Calculated properties

Compound	Symmetry	Functional	Result
Cu2Ni	#12	SevenNet-l3i5 (machine-learned potential)	unit cell volume 135.6 Å³; number of formula units Z 4
SnAlSr	#187	GGA-PBEsol	unit cell volume (Z = 1) 84.68 Å³; volume per atom 28.23 Å³